Calculated properties

Within r2SCAN, K2SnS4 (space group C2/m) is found to have a r²SCAN energy gap without spin-orbit interaction of 2.13 eV.
Within r2SCAN+U, CaHO12P3V2 (space group P21/c, #14) is found to have an atomic volume of 10.9 Å^3/atom.
Within r2SCAN, RhZn (space group C2/m) is found to have a mean Bader basin volume V_Bader of Rh of 16.0 Å3 and a mean Bader basin volume V_Bader of Zn of 11.1 Å3.
The (001) surface of Pb8Zr5Ti3O24 (space group Pm) was studied in r2SCAN (remark: may be polar), where its surface formation energy equals 0.99 J/m2.
Within r2SCAN+rVV10, a hexagonal MoC(10-10)/monoclinic As2Te3(100) junction is found to have a shortest interatomic distance across the interface of 1.88 Å and a potential step due to the interface dipole of 0.81 eV.
Within r2SCAN, AsNbO4 (space group Pna21, #33) is found to have a conduction-band effective mass of 4.50 m0.
Interstitial Cl in LiCl·H2O (space group Cmcm) (in the growth that favours it most) was studied in r2SCAN with HSE06 band edges, where its defect formation enthalpy with the Fermi energy at midgap equals 2.47 eV.
Within r2SCAN, Ti3FeCo2 (space group P-3m1) is found to have a magnetization of 0.27 T and a spin polarization at the Fermi level of 60 %.